| Compound | Space group | Theory | Result |
|---|---|---|---|
| tetragonal UCoAs2 | #129 | r²SCAN | elastic modulus c11 191 GPa; elastic modulus c12 56.6 GPa; elastic modulus c13 72.0 GPa; elastic modulus c33 157 GPa; elastic modulus c44 75.1 GPa; elastic modulus c66 70.0 GPa |
| rhombohedral SrMg3 | #166 | r²SCAN | elastic modulus c11 52.0 GPa; elastic modulus c12 19.2 GPa; elastic modulus c13 15.2 GPa; elastic modulus c33 59.6 GPa; elastic modulus c44 18.9 GPa; elastic modulus c14 2.3 GPa |
| orthorhombic Rb2LiPO4 | #36 | r²SCAN | elastic modulus c44 10.2 GPa; elastic modulus c55 10.0 GPa; elastic modulus c66 9.9 GPa |
| tetragonal DyNi2P2 | #139 | r²SCAN | elastic modulus c11 289 GPa; elastic modulus c12 73.6 GPa; elastic modulus c13 113 GPa; elastic modulus c33 262 GPa; elastic modulus c44 116 GPa; elastic modulus c66 66.9 GPa |